Q: What does r2SCAN meta-GGA give for intermetallic Ni$_{3}$Pt (Pmm2, No. 25)?
A: The density is 12.8 g/cm3.

Task: estimate the r2SCAN meta-GGA result for Sc2NbB6 (P6/mmm).
Answer: density 4.75 g/cm3, energy above the lowest-energy combination of other phases -8 meV per atom, cohesion energy 6.69 eV per atom and DOS at the Fermi level 0.18 per eV per atom